Calculated properties

At the MACE-MPA-0 (machine-learned potential) level, SrMnO3 [C2221] (remark: not the ground state) shows a conventional cell volume of 491.3 Å³ and a number of atoms in the cell of 40.
According to r2SCAN, ordered Ba$_2$Sr$_{0.75}$Ca$_{0.25}$WO$_6$ [P$\bar{1}$, no. 2] has a unit cell volume (40 atoms) of 623.6 Å³.
At the rVV10 level, ReSTe [P$\bar{1}$, no. 2] shows a unit cell volume of 273.8 Å³ and a number of formula units Z of 4.
According to r2SCAN+rVV10, rhombohedral phosphorus has a volume of the unit cell (hexagonal axes) of 94.68 Å³, a number of atoms in the cell of 6 and a volume per atom of 15.78 Å³.
According to r2SCAN+U, Ru-1212 [P4/mbm, no. 127] has a unit-cell volume of 340.8 Å³ and a number of atoms in the cell of 28.
According to PBEsol, Nb$_2$Pd$_3$Se$_8$ [Pbam, no. 55] has a unit cell volume of 576.4 Å³ and a number of atoms in the cell of 26.
At the r2SCAN level, W3Cr [Fm-3m] shows a unit cell volume of 238.4 Å³ and a number of atoms in the cell of 16.
According to rSCAN, HgCdTe$_2$ [P$\bar{4}$m2, no. 115] has a cell volume V of 141.4 Å³, a number of formula units Z of 1 and a volume per atom of 35.36 Å³.
According to PET-OMat-S (machine-learned potential), Ru$_2$MoW [P4/mmm, no. 123] has a volume of the unit cell of 59.69 Å³ and a number of formula units Z of 1.
At the PET-OMAD-S (machine-learned potential) level, SnSi$_2$ [I4/mmm, no. 139] shows a volume of the conventional unit cell (Z = 2) of 112.8 Å³ and a volume per atom of 18.80 Å³.
According to r2SCAN, OsLi$_2$Si [F$\bar{4}$3m, no. 216] has a cell volume (16 atoms) of 193.3 Å³.
At the r2SCAN+SOC level, GePb$_5$C$_2$ [R3m, no. 160] shows a unit cell volume (hexagonal axes, 24 atoms) of 613.5 Å³.
At the vdW-DF3-opt2 level, Ga$_9$As$_7$S$_2$Cl$_2$ [Pmn2$_1$, no. 31] shows a unit cell volume (40 atoms) of 958.4 Å³.
At the PET-MAD-S 1.6 (machine-learned potential) level, Ga4NAs2P [P3m1] shows a volume of the unit cell (8 atoms) of 152.9 Å³ and a volume per atom of 19.11 Å³.
At the r2SCAN+rVV10 level, SnWO4 [Pbcn] shows a unit cell volume of 354.2 Å³ and a number of atoms in the cell of 24.
According to r2SCAN, Zn$_2$Rh$_3$Si$_2$ [R$\bar{3}$m, no. 166] has a unit cell volume (hexagonal axes, 21 atoms) of 295.1 Å³.
According to r2SCAN, Pt$_5$Co$_4$ [I4/mmm, no. 139] has a unit-cell volume of 245.2 Å³ and a number of formula units Z of 2.
At the r2SCAN level, NiCoSc [Imma, no. 74] shows a volume of the unit cell (Z = 4) of 162.1 Å³.
At the r2SCAN level, PdNi$_7$Si$_8$ [P$\bar{1}$, no. 2] shows a volume of the conventional unit cell of 393.3 Å³ and a number of formula units Z of 2.
According to PET-MAD-S 1.6 (machine-learned potential), Zr$_3$TaSi$_2$Ge$_2$ [Pm, no. 6] has a volume of the conventional unit cell (Z = 1) of 139.9 Å³.
According to r2SCAN, Th2Cu7Ga3 [P2/m] has a volume of the unit cell of 191.5 Å³ and a number of atoms in the cell of 12.
According to PET-OMat-S+D3(BJ) (machine-learned potential), HfZr3O8 [C2/m] has a volume of the conventional unit cell (24 atoms) of 307.2 Å³ and a volume per atom of 12.80 Å³.
At the PBEsol level, CdCs$_4$AsP [R3m, no. 160] shows a conventional cell volume (hexagonal axes) of 938.0 Å³, a number of atoms in the cell of 21 and a volume per atom of 44.67 Å³.
According to HSE06, Mg3Zn4Te7 [Cm] has a cell volume of 868.2 Å³ and a number of formula units Z of 2.
At the r2SCAN level, orthorhombic bismuth metasilicate [Cmc2$_1$, no. 36] shows a volume of the conventional unit cell (32 atoms) of 446.7 Å³.
At the r2SCAN level, fcc rhodium shows a cell volume V of 54.87 Å³ and a number of atoms in the cell of 4.
At the r2SCAN level, thallium chromate [Pnma, no. 62] shows a unit cell volume of 502.9 Å³ and a number of atoms in the cell of 28.
At the revTPSS level, cotunnite-type barium iodide shows a unit cell volume of 508.9 Å³ and a number of formula units Z of 4.
At the r2SCAN level, Ti$_2$Cu$_3$PbO$_7$ [P6$_3$/mcm, no. 193] shows a unit cell volume of 314.9 Å³, a number of formula units Z of 2 and a volume per atom of 12.11 Å³.
At the MACE-MPA-0 (machine-learned potential) level, ordered KCl$_{0.5}$I$_{0.5}$ [R$\bar{3}$m, no. 166] shows a cell volume V (hexagonal axes) of 466.1 Å³ and a number of atoms in the cell of 12.
At the r2SCAN level, CuMgAs [P4/nmm, no. 129] shows a unit cell volume of 97.92 Å³ and a number of formula units Z of 2.
At the PET-OMAD-S+D3(BJ) (machine-learned potential) level, BiAsSe$_2$Te [R3m, no. 160] shows a unit cell volume (hexagonal axes, Z = 3) of 376.9 Å³.